Simulation summary

With r²SCAN+U (on a learned potential's structures, which DFT didn't relax again where its forces were small, with any size correction from that potential's own relaxations), we obtain for PrMoO<sub>4</sub> (C2/c) (remark: here with no correction for the supercell's size) an oxygen vacancy migration energy for three-dimensional diffusion of 0.93 eV.